Calculated properties

- Ba2Y(BO3)2Cl (P21/m): r2SCAN meta-GGA depth of the self-trapped electron's level 1.44 eV, electron self-trapping energy 0.43 eV